Within PBE0, Au2 Ba1 O4 (I4_1/a, #88) (-1.2% [001] uniaxial strain) is found to have a computed band gap of 3.91 eV.
Pt2 Sb3 Sr3 (Cmcm, #63) was studied in r2SCAN+rVV10, where its unscreened plasma energy of free electrons equals 2.74 eV, its least unscreened plasma energy over polarisations equals 2.21 eV, its lowest plasmon equals 12.83 eV, its sunlight absorbed by an opaque piece equals 57 %, its daylight through a 10 nm film equals 36 % and its width of hyperbolic range equals 0.00 eV.
Within DFT-r2SCAN, the Sn1 Y1 Zn1 (0001) surface (P6_3/mmc, #194) is found to have a surface energy of 1.26 J/m².
P2 Rh1 Sc6 (P-62m, #189) was studied in DFT-PBEsol, where its lowest optical phonon at the zone centre (negative if imaginary) equals 70.98 cm⁻¹.
Within DFT-HSE06, ordered In0.2Ga0.8P (Imm2, #44) is found to have a volume of 21.4 Å³ per atom.
Within DFT-HSE06, In1 Te1 Zr1 (P4/nmm, #129) is found to have a computed band gap with spin-orbit coupling of 0.00 eV.
Ir2 W1 (Cmcm, #63) was studied in DFT-r2SCAN, where its mean energy of a set of vacancies equals 2.83 eV.
Within DFT-r2SCAN, La1 Ni9 Zr2 (R-3m, #166) is found to have a shear modulus of 64.7 GPa, a Young's modulus of 172 GPa, a Poisson ratio of 0.33, a density of 8.57 g/cm³, a hydrostatic bulk modulus of 166 GPa and a universal anisotropy index of 0.22.